Within DFT (r2SCAN), PaCo$_2$SiC in Cmcm is found to have a ΔE$_{hull}$ of 31 meV atom⁻¹, an energy of cohesion of 6.11 eV/atom, an electronic DOS g(E$_F$) of 0.61 per eV per atom, a bare electronic specific heat coefficient γ of 7.15 mJ/(mol K²), a ρ$_{calc}$ of 9.86 g/cm3 and a ΔH$_f$ (incl. SOC) of -0.502 eV/atom.